rVV10 gives CrCo6Sn (P4/mmm) (remark: doubtful) a magnetization M of 0.5 μB/atom.